AMSET without the carriers' screening of phonons (r2SCAN's bands fitted to HSE06's, with spin-orbit coupling) predicts that orthorhombic MgZnTe3 (#62) (temperature: 600, bands: hse06, carriers: electrons, doping: 19) has a Seebeck coefficient calculated with AMSET at 600 K and an electron concentration of 10¹⁹ cm⁻³ of -384 μV/K, a (S²σ)_max (n-type, T = 600 K, AMSET) of 13.6 μW/(cm K²), a peak n-type thermoelectric power factor S²σ at 600 K along the most favorable axis, from AMSET of 17.1 μW/(cm K²), an AMSET n-type PF_best/PF_worst at 600 K and the optimal doping for the best axis of 2.0 and a peak n-type ZT at 600 K with an assumed lattice thermal conductivity of 0.59.